Calculated properties

With DFT (r2SCAN), we obtain for MgRhF₆ (P312) a phonon entropy at 50 K of 10.4 J/(mol K), a phonon entropy at 100 K of 40.8 J/(mol K), a phonon entropy at 200 K of 111.2 J/(mol K), a phonon entropy at 298 K of 171.2 J/(mol K), a phonon entropy at 600 K of 295.2 J/(mol K) and a phonon entropy at 1000 K of 393.6 J/(mol K). With DFT (r2SCAN), we obtain for ScNiSn (Pnma) a phonon entropy at 50 K of 10.8 J/(mol K), a phonon entropy at 100 K of 35.1 J/(mol K), a phonon entropy at 200 K of 75.9 J/(mol K), a phonon entropy at 298 K of 103.2 J/(mol K), a phonon entropy at 600 K of 153.9 J/(mol K) and a phonon entropy at 1000 K of 192.0 J/(mol K). Calculations on Mg₂ZnRuO₆ (R3) with DFT (r2SCAN) yield a phonon entropy at 50 K of 8 J/(mol K), a phonon entropy at 100 K of 37 J/(mol K), a phonon entropy at 200 K of 110 J/(mol K), a phonon entropy at 298 K of 178 J/(mol K), a phonon entropy at 600 K of 328 J/(mol K) and a phonon entropy at 1000 K of 450 J/(mol K). Calculations on lanthanum copper oxysulfide (LaCuOS) (P4/nmm) with DFT (r2SCAN) yield a phonon entropy at 50 K of 16.0 J/(mol K), a phonon entropy at 100 K of 45.2 J/(mol K), a phonon entropy at 200 K of 92.8 J/(mol K), a phonon entropy at 298 K of 127.2 J/(mol K), a phonon entropy at 600 K of 192.8 J/(mol K) and a phonon entropy at 1000 K of 242.8 J/(mol K).